Calculated properties

We ran r2SCAN on NbTaNa2O6 [R3, No. 146] and found that its unit cell volume (hexagonal axes) is 356.7 Å³, its number of formula units Z is 3 and its volume per atom is 11.89 Å³.
We ran r2SCAN+rVV10 on cadmium(II) selenide (CdSe) [P42/mnm, No. 136] and found that its unit cell volume is 238.6 Å³ and its number of atoms in the cell is 8.
We ran PBEsol on Ba2YbTaO6 [Fm-3m] and found that its unit cell volume (Z = 4) is 580.6 Å³ and its volume per atom is 14.52 Å³.
When ZnAg4Hf [F-43m, No. 216] is calculated with PET-OMat-S (machine-learned potential), the unit cell volume is 448.3 Å³ and the number of atoms in the cell is 24.
When CuScMg [I4mm, No. 107] is calculated with optPBE-vdW, the unit cell volume is 114.2 Å³ and the number of atoms in the cell is 6.
We ran PBE on YFeGa3 [P4/mmm] and found that its unit cell volume is 257.6 Å³ and its number of atoms in the cell is 15.
When AlAuMg2 [Fmmm, No. 69] is calculated with PBEsol (remark: doubtful: it relaxed to a cell whose proportions differ from the given one's by over 8%), the unit cell volume (16 atoms) is 282.9 Å³ and the volume per atom is 17.68 Å³.
We ran r2SCAN on SnBa4Sb [I41/amd, No. 141] and found that its unit cell volume (Z = 4) is 1158 Å³.
When elemental rhodium (Rh) is calculated with optB88-vdW, the unit cell volume (4 atoms) is 56.28 Å³.
When ZnSrBaP2 [Cmc21, No. 36] is calculated with PBEsol, the unit cell volume is 517.0 Å³, the number of formula units Z is 4 and the volume per atom is 25.85 Å³.
When Ni2RuGd2B6 [Cmmm, No. 65] is calculated with PBE+U, the unit cell volume (22 atoms) is 244.9 Å³.
When Pu2Rb2O7 [P21/c, No. 14] is calculated with r2SCAN+U, the unit cell volume (22 atoms) is 380.6 Å³ and the volume per atom is 17.30 Å³.
When In2Ni3 [R-3m, No. 166] is calculated with PBE, the unit cell volume (hexagonal axes) is 469.3 Å³ and the number of formula units Z is 6.
When Tl5RhLa [P4/mmm, No. 123] is calculated with r2SCAN, the unit cell volume (7 atoms) is 181.9 Å³.
We ran r2SCAN+rVV10 on CrGeOS [Imm2] and found that its unit cell volume is 134.9 Å³ and its number of formula units Z is 2.
When Ga8Ge [Fmmm, No. 69] is calculated with r2SCAN, the unit cell volume is 653.0 Å³ and the number of formula units Z is 4.